First-principles data

At the PET-MAD-S 1.6 (machine-learned potential) level, tetragonal TiSi (P4/mmm, #123) shows a cell volume of 28.73 Å³ and a number of atoms in the cell of 2.
According to r2SCAN meta-GGA, K7Sc2In7O16 (R3m) has a volume of the unit cell (hexagonal axes, Z = 3) of 1397 Å³ and a volume per atom of 14.55 Å³.